Simulation summary

Formula; Symmetry; Method; Result
orthorhombic Ag3CsCl4; Cmmm, No. 65; r²SCAN+rVV10; "hole mass (along a) 0.51 m_e; hole mass (along b) 0.76 m_e"
monoclinic C9H12N2O4; P21, No. 4; r²SCAN+rVV10; "hole mass (along [10−1]) 6.8 m_e; hole mass (along b) 18 m_e"
monoclinic VCoBr6; C2/m, No. 12; r²SCAN+U+rVV10; "hole mass (at 17° from the normal to the bc plane) 1.9 m_e; hole mass (along b) 2.0 m_e; hole mass (at 17° from c) 2.7 m_e"
monoclinic C7H4BrN3O2; P21/c, No. 14; r²SCAN+rVV10; "hole mass (at 12° from a) 0.79 m_e; hole mass (at 12° from the normal to the ab plane) 3.3 m_e; hole mass (along b) 11 m_e"
monoclinic niobium pyrophosphate; P21, No. 4; DFT (r2SCAN); "hole mass (along b) 5.6 m_e; hole mass (at 11° from the normal to the bc plane) 7.1 m_e; hole mass (at 11° from c) 13 m_e"
KCdScCl6; P-31c; r²SCAN+rVV10; "hole mass (in the ab plane) 6.9 m_e; hole mass (along c) 30 m_e"
monoclinic TiSc2Rb3Se6; C2/m, No. 12; r²SCAN+rVV10; "hole mass (at 3° from a) 2.5 m_e; hole mass (along b) 4.4 m_e; hole mass (at 3° from the normal to the ab plane) 7.6 m_e"
GeP2S6; R3; r²SCAN+rVV10; "hole mass (in the ab plane) 1.4 m_e; hole mass (along c) 6.7 m_e"